DFT results

When glassy Sn0.54Zn0.46Ox is calculated with r2SCAN+rVV10 (remark: a learned potential made the glass), the Cahill-Pohl minimum thermal conductivity at 300 K is 0.96 W/(m K), the Cahill-Pohl minimum thermal conductivity at high temperature is 1.1 W/(m K), the longitudinal speed of sound is 5.13 km/s and the transverse speed of sound is 2.61 km/s.
We ran r2SCAN+rVV10 on glassy As0.26Te0.33Se0.41 (remark: a learned potential made the glass; its conductivities tend to be high) and found that its Cahill-Pohl minimum thermal conductivity at 300 K is 0.24 W/(m K), its Cahill-Pohl minimum thermal conductivity at high temperature is 0.24 W/(m K), its longitudinal speed of sound is 2.13 km/s and its transverse speed of sound is 1.12 km/s.
We ran r2SCAN+rVV10 on glassy La0.66Ba0.34O1.33 (remark: a learned potential made the glass) and found that its Cahill-Pohl minimum thermal conductivity at 300 K is 0.55 W/(m K), its Cahill-Pohl minimum thermal conductivity at high temperature is 0.57 W/(m K), its longitudinal speed of sound is 3.77 km/s and its transverse speed of sound is 1.88 km/s.
We ran r2SCAN+rVV10 on amorphous Si62B21Zr17 oxide (remark: a learned potential made the glass) and found that its Cahill-Pohl minimum thermal conductivity at 300 K is 0.95 W/(m K), its Cahill-Pohl minimum thermal conductivity at high temperature is 1.1 W/(m K), its longitudinal speed of sound is 5.23 km/s and its transverse speed of sound is 3.02 km/s.
We ran r2SCAN+rVV10 on glassy Si0.64Mg0.29Al0.07O1.68 (remark: a learned potential made the glass) and found that its Cahill-Pohl minimum thermal conductivity at 300 K is 1.2 W/(m K), its Cahill-Pohl minimum thermal conductivity at high temperature is 1.4 W/(m K), its longitudinal speed of sound is 6.39 km/s and its transverse speed of sound is 3.69 km/s.
We ran r2SCAN+rVV10 on glassy Ge0.39Sb0.12Se0.27S0.22 (remark: a learned potential made the glass; its conductivities tend to be high) and found that its Cahill-Pohl minimum thermal conductivity at 300 K is 0.38 W/(m K), its Cahill-Pohl minimum thermal conductivity at high temperature is 0.39 W/(m K), its longitudinal speed of sound is 2.90 km/s and its transverse speed of sound is 1.64 km/s.
We ran r2SCAN+rVV10 on glassy Al0.65Na0.35O1.15 (remark: a learned potential made the glass) and found that its Cahill-Pohl minimum thermal conductivity at 300 K is 1.2 W/(m K), its Cahill-Pohl minimum thermal conductivity at high temperature is 1.4 W/(m K), its longitudinal speed of sound is 6.37 km/s and its transverse speed of sound is 3.60 km/s.
When amorphous Si61Li25B14 oxide is calculated with r2SCAN+rVV10 (remark: a learned potential made the glass), the Cahill-Pohl minimum thermal conductivity at 300 K is 1.1 W/(m K), the Cahill-Pohl minimum thermal conductivity at high temperature is 1.3 W/(m K), the longitudinal speed of sound is 5.59 km/s and the transverse speed of sound is 3.41 km/s.
When glassy Ge0.23As0.29Se0.24S0.24 is calculated with r2SCAN+rVV10 (remark: a learned potential made the glass; its conductivities tend to be high), the Cahill-Pohl minimum thermal conductivity at 300 K is 0.34 W/(m K), the Cahill-Pohl minimum thermal conductivity at high temperature is 0.35 W/(m K), the longitudinal speed of sound is 2.65 km/s and the transverse speed of sound is 1.51 km/s.
When glassy Ge0.43Si0.21S0.36 is calculated with r2SCAN+rVV10 (remark: a learned potential made the glass; its conductivities tend to be high), the Cahill-Pohl minimum thermal conductivity at 300 K is 0.58 W/(m K), the Cahill-Pohl minimum thermal conductivity at high temperature is 0.61 W/(m K), the longitudinal speed of sound is 4.17 km/s and the transverse speed of sound is 2.44 km/s.
We ran r2SCAN+rVV10 on glassy Sb-Te (50 at.% Te, balance Sb) (remark: a learned potential made the glass; its conductivities tend to be high) and found that its Cahill-Pohl minimum thermal conductivity at 300 K is 0.23 W/(m K), its Cahill-Pohl minimum thermal conductivity at high temperature is 0.23 W/(m K), its longitudinal speed of sound is 2.20 km/s and its transverse speed of sound is 1.15 km/s.
When glassy silicon-carbon-hydrogen (8 at.% Si, 66 at.% C and 26 at.% H, mass density 2.274 g cm⁻³) is calculated with r2SCAN+rVV10 (remark: a learned potential made the glass), the Cahill-Pohl minimum thermal conductivity at 300 K is 1.8 W/(m K), the Cahill-Pohl minimum thermal conductivity at high temperature is 3.2 W/(m K), the longitudinal speed of sound is 10.5 km/s and the transverse speed of sound is 5.88 km/s.
When glassy lanthanum silicon aluminum oxynitride (Si/(La+Si+Al) = 0.36, Al/(La+Si+Al) = 0.05, N/(N+O) = 0.21) is calculated with r2SCAN+rVV10 (remark: a learned potential made the glass), the Cahill-Pohl minimum thermal conductivity at 300 K is 0.81 W/(m K), the Cahill-Pohl minimum thermal conductivity at high temperature is 0.89 W/(m K), the longitudinal speed of sound is 4.76 km/s and the transverse speed of sound is 2.45 km/s.
We ran r2SCAN+rVV10 on glassy Nb0.55Hf0.45O2.27 (remark: a learned potential made the glass) and found that its Cahill-Pohl minimum thermal conductivity at 300 K is 0.84 W/(m K), its Cahill-Pohl minimum thermal conductivity at high temperature is 0.91 W/(m K), its longitudinal speed of sound is 4.49 km/s and its transverse speed of sound is 2.44 km/s.
We ran r2SCAN+rVV10 on glassy Al0.56Zr0.39Hf0.05O1.72 (remark: a learned potential made the glass) and found that its Cahill-Pohl minimum thermal conductivity at 300 K is 1.2 W/(m K), its Cahill-Pohl minimum thermal conductivity at high temperature is 1.5 W/(m K), its longitudinal speed of sound is 6.48 km/s and its transverse speed of sound is 3.50 km/s.
When glassy Ge0.19Te0.43S0.38 is calculated with r2SCAN+rVV10 (remark: a learned potential made the glass; the alloy has partly unmixed; its conductivities tend to be high), the Cahill-Pohl minimum thermal conductivity at 300 K is 0.28 W/(m K), the Cahill-Pohl minimum thermal conductivity at high temperature is 0.28 W/(m K), the longitudinal speed of sound is 2.41 km/s and the transverse speed of sound is 1.32 km/s.